Calculated properties

Formula  Space group  Functional  Remark  Result
SnCdSiSe$_{4}$  I-4  r2SCAN+rVV10  -  total spin moment 0.00 μB/formula unit
TaNaN$_{2}$  R-3m  DFT-r2SCAN  -  total spin moment 0.00 μB/formula unit
CoMnTaSc  P4mm  DFT-PBEsol  -  net magnetic moment 0.02 μB per formula unit
SnCa$_{7}$Ge$_{16}$O$_{40}$  C2  DFT-HSE06  -  net moment per formula unit 0.00 μB
Ni2Ge3O8  C2/m  r2SCAN+U  -  total spin moment per formula unit 0.00 μB
Ru$_{3}$PuC  Pm-3m  DFT-PBEsol  other calculations of this phase find no net moment  magnetic moment per formula unit 3.81 μB
Ni$_{2}$SrSi  Pmmn  DFT-r2SCAN  -  total spin moment 0.00 μB per formula unit
Pd$_{2}$Li$_{3}$  I4/mmm  r2SCAN+D4  -  magnetic moment per formula unit 0.00 μB
WS$_{4}$  P-1  r2SCAN+rVV10  -  magnetic moment 0.00 μB per formula unit
Mn6PtAl  Pm-3  DFT-PBEsol  another spin order may be lower  magnetic moment per formula unit 3.26 μB
ZnFeTe$_{2}$  P-4m2  DFT-PBEsol  -  net moment per formula unit 0.00 μB
TiPt2Al4  R-3m  TM  other calculations of this phase find no net moment  net magnetic moment 0.78 μB/formula unit
RuB  I41md  DFT-r2SCAN  -  net moment 0.00 μB/formula unit
Hg$_{2}$K  P6$_{3}$/mmc  DFT-PBEsol  -  total spin moment per formula unit 0.00 μB
PbFe$_{2}$Ca$_{3}$O$_{9}$  P-3m1  mBEEF  another spin order may be lower  magnetic moment per formula unit 6.0 μB
MnTlSe$_{2}$  C2/m  DFT-r2SCAN  -  net magnetic moment 0.00 μB per formula unit
NiCs$_{2}$Cl$_{5}$  I4mm  DFT-HSE06  another spin order may be lower  magnetic moment 1.00 μB per formula unit
BeLi$_{6}$O$_{4}$  P4$_{2}$/nmc  DFT-r2SCAN  -  net moment 0.00 μB/formula unit
HfNaOBr$_{3}$  Cmmm  DFT-r2SCAN  -  magnetic moment 0.00 μB per formula unit
FeMn$_{3}$La$_{4}$Si$_{4}$  Pmm2  WC  another spin order may be lower  net magnetic moment per f.u. 5.44 μ_B
Fe$_{2}$Ge$_{3}$O$_{8}$  P6$_{3}$mc  DFT-HSE06  -  magnetic moment 0.00 μB/formula unit
Cr$_{2}$Se$_{2}$S  P2$_{1}$/m  r2SCAN+rVV10  -  magnetic moment per formula unit 0.00 μB
Sn$_{2}$Ir$_{2}$Sm  I4/mmm  LDA+U  another spin order may be lower  total spin moment 6.07 μB per formula unit
MoK$_{3}$F$_{8}$  C2/c  r2SCAN+U  -  magnetic moment per formula unit 1.00 μB
Mn$_{6}$MoTi$_{5}$  Immm  DFT-r2SCAN  -  total spin moment per formula unit 3.09 μB
Ta3Be2Si  Cmcm  DFT (LDA)  -  net magnetic moment 0.00 μB per formula unit
La$_{15}$Ba$_{8}$SbO$_{32}$  R-3m  DFT-HSE06  -  magnetic moment 0.00 μB/formula unit
Cs2NiGaO4  I-4  r2SCAN+U  -  total spin moment 0.00 μB/formula unit
Al$_{2}$Co$_{2}$S$_{5}$  Pmc2$_{1}$  r2SCAN+rVV10  -  net moment per formula unit 0.00 μB
MgCuLuS$_{3}$  Cmcm  HSEsol  -  total magnetic moment 0.00 μB/formula unit
CuNi$_{2}$B  Cmcm  DFT-r2SCAN  -  magnetic moment 0.00 μB/formula unit
VTiCoO$_{4}$  Imma  PBE+U  -  net magnetic moment 0.00 μB per formula unit